Calculated properties

| Formula | Space group | System | Method | r2SCAN-based isotropic Migdal–Eliashberg critical temperature corrected for spin-orbit interaction where applicable [K] | Anisotropic Migdal–Eliashberg critical temperature T_c (r²SCAN, SOC-corrected where applicable) [K] | Dimensionless e-ph coupling constant | Logarithmic average phonon frequency ω_log [meV] | Sommerfeld coefficient γ (r2SCAN, SOC-corrected where applicable) [mJ/(mol K²)] | Product λ⟨ω²⟩ of EPC constant and mean square phonon frequency in r2SCAN, with any SOC correction [meV²] |
|---|---|---|---|---|---|---|---|---|---|
| HfNbSn | Cmce | spin-orbit: if heavy | Eliashberg theory (on r2SCAN's linear response, with PBEsol's spin-orbit correction) | 0.0 | 0.0 | 0.286 | 13.6 | 3.89 | 87 |